Calculated properties

Crystal, Symmetry, Theory, Result
ordered Sr0.5Ca0.5PbTe0.5SeS0.5, #6, HSE06, conventional cell volume 238.8 Å³; number of atoms in the cell 8
RuGe2, #140, r2SCAN-L, conventional cell volume 189.4 Å³; number of formula units Z 4
Nb2MoOs, #225, r²SCAN, conventional cell volume (16 atoms) 260.5 Å³; volume per atom 16.28 Å³
SbO2, #136, PW91, conventional cell volume 87.32 Å³; number of atoms in the cell 6